Calculated properties

The (110) surface of O$_{8}$SiSn$_{6}$ (F$\bar{4}$3m, #216) (terminated by 2 Sn, with O beneath) was studied in r2SCAN meta-GGA, where its specific surface energy equals 0.38 J/m2. Within PBEsol with spin–orbit coupling, Al$_{5}$W (P6$_{3}$22, #182) is found to have an electron–phonon coupling constant λ of 0.16, a partial λ of the lowest three phonon branches relative to λ$_{tot}$ of 17 %, a critical temperature for superconductivity of 0.00 K, a superconducting Tc from anisotropic theory of 0.00 K, a γ (with electron-phonon mass enhancement) of 2.7 mJ/(K² mol of formula units) and a total DOS at the Fermi level (both spins) of 0.16 per eV per atom.